DFT results

According to G0W0 with the Wannier-Mott model (from r²SCAN), Zn2GeSe4 (space group I-42m) (remark: with the binding by the Wannier-Mott model) has a calculated optical gap by G0W0 and the Bethe-Salpeter equation of 2.84 eV and an energy of the lowest direct exciton by G0W0 and the Bethe-Salpeter equation of 2.84 eV.